PET-OMAD-S (machine-learned potential) run on TiNbW2N4 (space group Amm2), V(W)⁰ center (site 2 of 2), 24-atom simulation cell, with respect to the elemental phases finished: E_form = 0.15 eV
r²SCAN run on SrPd3O4 (space group Pm-3n), neutral Sr vacancy, Sr-rich finished: E_form = 7.28 eV
BEEF-vdW run on Rh4CuZn3 (space group I4/mmm), Rh(Zn)⁰ center (site 2 of 2), 32-atom simulation cell, with respect to the elemental phases (remark: doubtful: it includes the strain energy of another functional's geometry) finished: E_form = 1.13 eV
MACE-MPA-0+D3(BJ) (machine-learned potential) run on BaSO4 (space group Pnma), neutral O vacancy (site 2 of 3), 48-atom cell, from the pure elements finished: E_form = 2.97 eV
PET-OMAD-S (machine-learned potential) run on YScTe (space group P4/nmm), V(Sc)⁰ center, 24-atom simulation cell, with respect to the elemental phases finished: E_form = 0.49 eV
MS-B86bl run on Sc6ZnSb2 (space group P-62m), neutral Zn-on-Sb antisite, 27-atom cell, from the pure elements (remark: doubtful: it includes the strain energy of another functional's geometry) finished: E_form = 2.11 eV
vdW-DF-C09 run on Ca2Rh3P (space group R-3m), neutral Ca-on-Rh antisite, 24-atom cell, from the pure elements (remark: doubtful: it includes the strain energy of another functional's geometry) finished: E_form = 1.75 eV
AM05 run on Ge3SiC (space group C2/m), neutral Ge vacancy (next to 1 C), 30-atom cell, from the pure elements (remark: doubtful: it includes the strain energy of another functional's geometry) finished: E_form = 1.31 eV
HSE run on YRhPt2 (space group P4/mmm), neutral Pt-on-Y antisite, 32-atom cell, from the pure elements (remark: doubtful: it includes the strain energy of another functional's geometry) finished: E_form = 4.26 eV
r2SCAN+U run on mullite-type YMn2O5, V(Mn)⁰ center, Wyckoff position 4h (0.09, 0.65, 0.5), in the Mn-rich limit finished: E_form = 8.26 eV
r2SCAN+U run on Sr3CoRuO6 (space group C2/c), V(O)⁰ center, Wyckoff site 8f, x = 0.12, y = 0.09, z = 0.91, O-rich chemical potential finished: E_form = 4.71 eV
rev-vdW-DF2 run on TlCuSe (space group P4/nmm), Se(Tl)⁰ center, 24-atom simulation cell, with respect to the elemental phases finished: E_form = 0.50 eV